{"compound": "Ca-Pd compound CaPd5", "space_group": "P6/mmm, no. 191", "method": "r²SCAN, harmonic", "ratio of the lowest phonon gap's upper edge to its lower (1 if there is no gap) by r2SCAN": 1, "zero-point energy by r2SCAN [meV per atom]": 25.4, "vibrational entropy at 298 K by r2SCAN [J/(mol K)]": 232.8}
{"compound": "YSc3C2Se2", "space_group": "P3m1, no. 156", "method": "r²SCAN", "energy above hull [meV/atom]": 28, "cohesive energy [eV/atom]": 5.93, "states at Fermi level [per eV per atom]": 0.03, "unenhanced Sommerfeld coefficient [mJ/(mol K²)]": 0.64, "density [g/cm³]": 4.86}
{"compound": "MgNi2Sn", "space_group": "P63/mmc", "method": "r²SCAN", "energy above hull [meV/atom]": 50, "cohesive energy [eV/atom]": 3.77, "states at Fermi level [per eV per atom]": 0.58, "unenhanced Sommerfeld coefficient [mJ/(mol K²)]": 5.44, "density [g/cm³]": 7.05, "formation energy with spin-orbit coupling [eV/atom]": -0.197}
{"compound": "Sc3CoGe2", "space_group": "Pnma", "method": "r²SCAN", "energy above hull [meV/atom]": 44, "cohesive energy [eV/atom]": 4.84, "states at Fermi level [per eV per atom]": 0.43, "unenhanced Sommerfeld coefficient [mJ/(mol K²)]": 6.12, "density [g/cm³]": 5.12}
{"compound": "AuI (gold monoiodide)", "space_group": "P42/ncm, no. 138", "method": "r²SCAN+rVV10", "isochoric heat capacity (50 K) [J/(mol K)]": 33.2, "isochoric heat capacity (100 K) [J/(mol K)]": 43.4, "isochoric heat capacity (200 K) [J/(mol K)]": 48.0, "isochoric heat capacity (298 K) [J/(mol K)]": 49.0, "isochoric heat capacity (600 K) [J/(mol K)]": 49.6, "isochoric heat capacity (1000 K) [J/(mol K)]": 49.8, "observed": "heat capacity 12.39 cal/(mol K) (298 K)"}
{"compound": "Zr2Cr2Ge2C", "space_group": "C2/m, no. 12", "method": "r²SCAN", "energy above hull [meV/atom]": 69, "cohesive energy [eV/atom]": 5.31, "states at Fermi level [per eV per atom]": 0.60, "unenhanced Sommerfeld coefficient [mJ/(mol K²)]": 9.87, "density [g/cm³]": 6.92}
{"compound": "La-Y-Ir compound LaYIr4", "space_group": "F-43m, no. 216", "method": "r²SCAN", "energy above hull [meV/atom]": 28, "cohesive energy [eV/atom]": 6.89, "states at Fermi level [per eV per atom]": 0.40, "unenhanced Sommerfeld coefficient [mJ/(mol K²)]": 5.70, "density [g/cm³]": 14.93, "formation energy with spin-orbit coupling [eV/atom]": -0.800}
{"compound": "barium gold silicide BaAu5Si2", "space_group": "Pnma, no. 62", "method": "r²SCAN", "energy above hull [meV/atom]": 0.0, "cohesive energy [eV/atom]": 4.00, "states at Fermi level [per eV per atom]": 0.28, "unenhanced Sommerfeld coefficient [mJ/(mol K²)]": 5.28, "density [g/cm³]": 11.68, "formation energy with spin-orbit coupling [eV/atom]": -0.454}
{"compound": "magnesium zinc gallium germanide Mg3ZnGa3Ge2", "space_group": "P-62m, no. 189", "method": "r²SCAN", "energy above hull [meV/atom]": 80, "cohesive energy [eV/atom]": 2.64, "states at Fermi level [per eV per atom]": 0.29, "unenhanced Sommerfeld coefficient [mJ/(mol K²)]": 6.21, "density [g/cm³]": 5.02}
{"compound": "chalcopyrite silver aluminum disulfide (AgAlS2)", "method": "GGA-PBEsol", "mean linear thermal expansion coefficient at 300 K [10⁻⁶/K]": 4.457, "mean Grüneisen parameter at 300 K": 0.565, "heat capacity at constant pressure at 300 K [J/(mol K)]": 87.92, "entropy at 298.15 K [J/(mol K)]": 124.64}
{"compound": "Mo-Cu-Co compound MoCu3Co2", "space_group": "P-6m2, no. 187", "method": "PBEsol+DMFT", "electronic heat capacity coefficient γ [mJ/(mol K²)]": 84.54}
{"compound": "BaRuSb", "space_group": "P4/nmm", "method": "PBEsol+DMFT", "electronic heat capacity coefficient γ [mJ/(mol K²)]": 5.688}
{"compound": "MoGe", "space_group": "P4/nmm", "method": "GGA-PBEsol", "lowest optical phonon at the zone centre (negative if imaginary) [cm⁻¹]": 164.8, "mean linear thermal expansion coefficient at 300 K [10⁻⁶/K]": 7.895, "mean Grüneisen parameter at 300 K": 1.831, "heat capacity at constant pressure at 300 K [J/(mol K)]": 47.44, "entropy at 298.15 K [J/(mol K)]": 57.92}
{"compound": "gallium iron nitride Ga4Fe4N", "space_group": "I4/mmm, no. 139", "method": "PBEsol+DMFT", "electronic heat capacity coefficient γ [mJ/(mol K²)]": 46.575}
{"compound": "Ca2NbPt3Ge4", "space_group": "P-4m2", "method": "r²SCAN", "energy above hull [meV/atom]": 57, "cohesive energy [eV/atom]": 5.07, "states at Fermi level [per eV per atom]": 0.38, "unenhanced Sommerfeld coefficient [mJ/(mol K²)]": 9.0, "density [g/cm³]": 9.10, "formation energy with spin-orbit coupling [eV/atom]": -0.747}
{"compound": "Sc-Zr-Mn compound ScZr2Mn9", "space_group": "C2, no. 5", "method": "r²SCAN", "energy above hull [meV/atom]": 54, "cohesive energy [eV/atom]": 3.78, "states at Fermi level [per eV per atom]": 0.64, "unenhanced Sommerfeld coefficient [mJ/(mol K²)]": 18.2, "density [g/cm³]": 6.06}
{"compound": "Cr-Fe-Al compound CrFe5Al4", "space_group": "P4/mmm, no. 123", "system": "uniaxial strain ε = +0.75% along [001]", "method": "PBEsol+DMFT", "electronic heat capacity coefficient γ [mJ/(mol K²)]": 47.97}
{"compound": "Ti-Nb-Bi compound Ti4Nb2Bi", "space_group": "C2, no. 5", "method": "r²SCAN", "energy above hull [meV/atom]": 60, "cohesive energy [eV/atom]": 4.89, "states at Fermi level [per eV per atom]": 0.96, "unenhanced Sommerfeld coefficient [mJ/(mol K²)]": 15.89, "density [g/cm³]": 7.47, "formation energy with spin-orbit coupling [eV/atom]": -0.030}
{"compound": "Nb-Rh-Pt compound NbRh2Pt6", "space_group": "P42/mnm, no. 136", "method": "r²SCAN", "energy above hull [meV/atom]": 0.0, "cohesive energy [eV/atom]": 6.12, "states at Fermi level [per eV per atom]": 0.96, "unenhanced Sommerfeld coefficient [mJ/(mol K²)]": 20.25, "density [g/cm³]": 17.99, "formation energy with spin-orbit coupling [eV/atom]": -0.391}
{"compound": "vanadium selenide VSe4", "space_group": "C2/c, no. 15", "method": "r²SCAN+rVV10", "isochoric heat capacity (50 K) [J/(mol K)]": 42.0, "isochoric heat capacity (100 K) [J/(mol K)]": 78.5, "isochoric heat capacity (200 K) [J/(mol K)]": 107.5, "isochoric heat capacity (298 K) [J/(mol K)]": 116.0, "isochoric heat capacity (600 K) [J/(mol K)]": 122.5, "isochoric heat capacity (1000 K) [J/(mol K)]": 124.0}
{"compound": "SrMg4Cu", "space_group": "Pmma", "method": "r²SCAN", "energy above hull [meV/atom]": 24, "cohesive energy [eV/atom]": 2.17, "states at Fermi level [per eV per atom]": 0.48, "unenhanced Sommerfeld coefficient [mJ/(mol K²)]": 6.78, "density [g/cm³]": 2.79}
{"compound": "strontium rhodium hydride Sr4RhH7", "space_group": "C2/m, no. 12", "method": "r²SCAN", "energy above hull [meV/atom]": 59, "cohesive energy [eV/atom]": 2.98, "states at Fermi level [per eV per atom]": 0.17, "unenhanced Sommerfeld coefficient [mJ/(mol K²)]": 4.9, "density [g/cm³]": 3.72}
{"compound": "RuPdAs6", "space_group": "Pn-3", "method": "r²SCAN, harmonic", "ratio of the lowest phonon gap's upper edge to its lower (1 if there is no gap) by r2SCAN": 1, "zero-point energy by r2SCAN [meV per atom]": 36.0, "vibrational entropy at 298 K by r2SCAN [J/(mol K)]": 233.6}
{"compound": "YCo2B2", "space_group": "P-1", "method": "r²SCAN", "energy above hull [meV/atom]": 45, "cohesive energy [eV/atom]": 5.67, "states at Fermi level [per eV per atom]": 0.40, "unenhanced Sommerfeld coefficient [mJ/(mol K²)]": 4.75, "density [g/cm³]": 6.39}
{"compound": "Ag-Ga compound AgGa", "space_group": "P-6m2, no. 187", "method": "GGA-PBEsol", "lowest optical phonon at the zone centre (negative if imaginary) [cm⁻¹]": 81.72, "mean linear thermal expansion coefficient at 300 K [10⁻⁶/K]": 23.00, "thermal expansion coefficient across the c axis at 300 K [10⁻⁶/K]": 23.87, "thermal expansion coefficient along the c axis at 300 K [10⁻⁶/K]": 21.25, "mean Grüneisen parameter at 300 K": 2.648, "heat capacity at constant pressure at 300 K [J/(mol K)]": 51.78}
{"compound": "Y2CuZnAs2O2", "space_group": "P-4m2, no. 115", "method": "r²SCAN", "vibrational entropy (50 K) [J/(mol K)]": 28.0, "vibrational entropy (100 K) [J/(mol K)]": 83.2, "vibrational entropy (200 K) [J/(mol K)]": 176.0, "vibrational entropy (298 K) [J/(mol K)]": 243.2, "vibrational entropy (600 K) [J/(mol K)]": 374.4, "vibrational entropy (1000 K) [J/(mol K)]": 473.6}
{"compound": "Ca-Y compound CaY", "space_group": "R-3m, no. 166", "method": "r²SCAN", "energy above hull [meV/atom]": 45, "cohesive energy [eV/atom]": 3.06, "states at Fermi level [per eV per atom]": 0.85, "unenhanced Sommerfeld coefficient [mJ/(mol K²)]": 4.00, "density [g/cm³]": 2.86}
{"compound": "barium gold aluminum germanide Ba2Au3Al4Ge", "space_group": "P-4m2, no. 115", "method": "r²SCAN", "energy above hull [meV/atom]": 54, "cohesive energy [eV/atom]": 3.85, "states at Fermi level [per eV per atom]": 0.52, "unenhanced Sommerfeld coefficient [mJ/(mol K²)]": 12.2, "density [g/cm³]": 7.68, "formation energy with spin-orbit coupling [eV/atom]": -0.616}
{"compound": "barium nickel zirconium sulfide Ba2NiZrS5", "space_group": "Cmc21, no. 36", "method": "r²SCAN+rVV10", "vibrational entropy (50 K) [J/(mol K)]": 36.9, "vibrational entropy (100 K) [J/(mol K)]": 105.3, "vibrational entropy (200 K) [J/(mol K)]": 219.6, "vibrational entropy (298 K) [J/(mol K)]": 299.7, "vibrational entropy (600 K) [J/(mol K)]": 450.9, "vibrational entropy (1000 K) [J/(mol K)]": 564.3}
{"compound": "indium titanium sulfide In2Ti3S8", "space_group": "C2/m, no. 12", "method": "r²SCAN", "energy above hull [meV/atom]": 64, "cohesive energy [eV/atom]": 4.48, "states at Fermi level [per eV per atom]": 0.08, "unenhanced Sommerfeld coefficient [mJ/(mol K²)]": 2.5, "density [g/cm³]": 3.77}
{"compound": "yttrium zirconium antimonide YZrSb", "space_group": "I4/mmm, no. 139", "method": "r²SCAN+rVV10", "energy above hull [meV/atom]": 14, "cohesive energy [eV/atom]": 5.33, "states at Fermi level [per eV per atom]": 0.93, "unenhanced Sommerfeld coefficient [mJ/(mol K²)]": 6.57, "density [g/cm³]": 6.65, "formation energy with spin-orbit coupling [eV/atom]": -0.958}
{"compound": "Hf3Zr2Si4", "space_group": "P21/c", "method": "r²SCAN", "energy above hull [meV/atom]": 0.0, "cohesive energy [eV/atom]": 6.38, "states at Fermi level [per eV per atom]": 0.49, "unenhanced Sommerfeld coefficient [mJ/(mol K²)]": 10.26, "density [g/cm³]": 8.52, "formation energy with spin-orbit coupling [eV/atom]": -0.919}